First-principles data

## Cs₅Te₃ [I4/m, no. 87]
G0W0 from r2SCAN, with spin-orbit coupling where it matters, averaged at 300 K, over all directions results
average effective mass of holes in one-shot GW: 7.509 m₀